{"formula": "LiTaO2", "sg": "P6_3/mmc", "xc": "DFT (PBEsol)", "remark": "doubtful", "mean electron effective mass [m_e]": 1.40}
{"formula": "Na3FeF6", "sg": "P2_1/c", "xc": "r2SCAN+U", "vibrational free energy (50 K) [meV/atom]": 46, "vibrational free energy (100 K) [meV/atom]": 44, "vibrational free energy (200 K) [meV/atom]": 30, "vibrational free energy (298 K) [meV/atom]": 8, "vibrational free energy (600 K) [meV/atom]": -101, "vibrational free energy (1000 K) [meV/atom]": -304}
{"formula": "CuAu", "sg": "Pmma", "xc": "r2SCAN meta-GGA", "plasma frequency [eV]": 8.38, "rms Fermi velocity [×10⁵ m/s]": 11.5, "resistivity times mean free path [×10⁻¹⁶ Ω m²]": 8.35, "lowest plasma frequency [eV]": 7.88, "highest plasma frequency [eV]": 8.78, "resistivity times mean free path along best axis [×10⁻¹⁶ Ω m²]": 8.08}
{"formula": "CsNaLiH3", "sg": "Cmcm", "xc": "r2SCAN meta-GGA", "nearest neighbours (Li–H) [Å]": 1.90, "nearest neighbours (Na–H) [Å]": 2.26, "nearest neighbours (Cs–H) [Å]": 3.03}
{"formula": "Rh3Pd2Pt3", "sg": "C2/m", "xc": "r2SCAN meta-GGA", "sizes of spin moments (with spin-orbit coupling, Pd) [μB]": 0.12, "sizes of spin moments (with spin-orbit coupling, Pt) [μB]": 0.11, "net spin moment (with spin-orbit coupling) [μB per formula unit]": 1.31}
{"formula": "RbK2BiBr6", "sg": "R3", "xc": "r2SCAN+rVV10", "bulk modulus [GPa]": 14}
{"formula": "Ba4As2HBr", "sg": "R-3m", "xc": "HSE06 hybrid DFT", "lowest optical phonon at the zone centre (negative if imaginary) [cm⁻¹]": 28.30}
{"formula": "Ba8RhPd2Pt", "sg": "Cmmm", "xc": "r2SCAN meta-GGA", "mean Bader charge (Ba) [e]": 0.90, "mean Bader charge (Rh) [e]": -1.96, "mean Bader charge (Pd) [e]": -1.71, "mean Bader charge (Pt) [e]": -1.84}
{"formula": "HfPtAl5", "sg": "P4/mmm", "xc": "r2SCAN meta-GGA", "resistivity times mean free path along worst axis [×10⁻¹⁶ Ω m²]": 25.3}
{"formula": "Sn4Se3S", "sg": "R-3m", "xc": "r2SCAN+rVV10", "net magnetic moment [μB/atom]": 0.00}
{"formula": "Ag2SnV3S6", "sg": "P-62m", "xc": "HSE06 hybrid DFT", "sizes of the largest moments within atomic spheres (V) [μB]": 1.15, "sizes of the largest moments within atomic spheres (Sn) [μB]": 0.12}
{"formula": "La3MoO7", "sg": "P212121", "xc": "r2SCAN+U and HSE06", "elastic constant (C11) [GPa]": 139, "elastic constant (C12) [GPa]": 60.0, "elastic constant (C13) [GPa]": 89.6, "elastic constant (C22) [GPa]": 226, "elastic constant (C23) [GPa]": 116, "elastic constant (C33) [GPa]": 225}